Task: estimate the rev-vdW-DF2 result for orthorhombic W₂NbHfC₄ [Pmm2].
Answer: cell volume per atom 11.0 Å^3/atom

Task: estimate the r²SCAN result for Y<sub>3</sub>Ir<sub>2</sub>In<sub>4</sub> [P-6, no. 174].
Answer: cell volume per atom 22.6 Å^3/atom

Q: What does r²SCAN give for AcPt<sub>2</sub>Si<sub>2</sub> [P4/nmm, no. 129]?
A: The plasma energy ħω_p is 4.59 eV, the Fermi-surface rms average of v<sub>F</sub> is 5.50 ×10⁵ m/s, the figure of merit ρ<sub>0λ</sub> is 13.7 ×10⁻¹⁶ Ω m², the minimum plasma energy ħω_p is 2.13 eV, the max. plasma freq. is 5.41 eV and the ρλ along the most favorable axis is 9.90 ×10⁻¹⁶ Ω m².

Q: What does r²SCAN give for Li2HgGeSe4 [I-42m]?
A: The r2SCAN band gap without spin-orbit coupling is 1.42 eV.
Measurements on Li2HgGeSe4 (orthorhombic, Pmn21) find a band gap of 2.27 eV.